Simulation summary

* Mg2Ag5Ga4 in Immm: r2SCAN meta-GGA volume of the conventional unit cell 411.2 Å³, number of atoms in the cell 22, volume per atom 18.69 Å³